DFT results

* Sc6CoCu (space group I4/mmm): r²SCAN avg. Bader charge (Sc) 0.73 e, avg. Bader charge (Co) -2.20 e, avg. Bader charge (Cu) -1.97 e
* BaAgIn2 (space group R3m, #160): optB88-vdW E_form -0.34 eV/atom
* Ca4TiN4 (space group P-1, #2): r²SCAN E_above_hull 0.0 meV/atom, cohesive energy of the solid 4.93 eV/atom, mass per unit volume 3.11 g/cm3
* NaSn2Sb2 (space group R-3m, #166): r2SCAN+rVV10 zz component of the Na electric-field-gradient tensor in its principal axis system -0.02 ×10²¹ V/m², zz component of the Sn electric-field-gradient tensor in its principal axis system -1.09 ×10²¹ V/m², η of the EFG at Sn 0.00, zz component of the Sb electric-field-gradient tensor in its principal axis system -6.65 ×10²¹ V/m², η of the EFG at Sb 0.00, Sb quadrupolar coupling constant C_Q (absolute value) 87.3 MHz